First-principles data

Cs2PtAu2 (space group I4/mmm) | DFT-r2SCAN | density: 7.59 g/cm³ | energy relative to competing phases: 409 meV per atom | cohesion energy: 2.69 eV/atom
RbFe2Pd2As2 (space group C2/m) | DFT-r2SCAN | K0: 60 GPa
WS2 (space group P63/mmc), sheet, 2-layer | DFT (LDA) | cleaving energy: 0.20 J/m^2
HgWO4 (space group C2/c) | DFT-HSE06 | net magnetic moment μ: 0.00 μB/atom
Sr3Mn3BiP3 (space group Fmmm) | DFT-r2SCAN | theoretical smallest valence-to-conduction band separation at the same k-point: 0.53 eV
MnMoN2 (space group P63/mmc), (11-20) surface, 4.2 Å film | DFT-r2SCAN | net magnetic moment μ: 0.45 μB/atom
NaCuAl2Te4 (space group I-42m) | HSEsol | net magnetic moment μ: 0.00 μB/atom
TiCuBe (space group Imma) | DFT-r2SCAN | largest site-resolved magnetic moment: 0.98 μ_B | Js: 0.45 T | Fermi-level spin polarization magnitude: 11 % | FM stabilisation energy against the most favourable competing order: 60 meV per magnetic atom